Computed values

At the r²SCAN+SOC level, AgCdF₃ in Pm3̄m, cubic shows an effective mass of electrons of 0.46 m₀.
At the N12 level, the (101) surface of BaAl2Te4 in P4/nbm (10.5 Å film) (remark: doubtful: it includes the strain energy of another functional's geometry) shows a surface energy of 0.38 J/m^2.
At the r²SCAN + SOC level, holes in Cu3TaTeSe2S in Cm shows a maximum S²σ/τ at 300 K of 8.1 ×10¹⁰ W/(m K² s), a maximum S²σ/τ at 600 K of 24 ×10¹⁰ W/(m K² s) and a maximum S²σ/τ at 900 K of 40 ×10¹⁰ W/(m K² s).
At the r²SCAN+U level, K$_{3}$CaPu$_{2}$O$_{6}$ in C2/m, monoclinic shows a minimum Pu–O interatomic distance of 2.32 Å, a minimum Ca–O interatomic distance of 2.41 Å and a minimum K–O interatomic distance of 2.76 Å.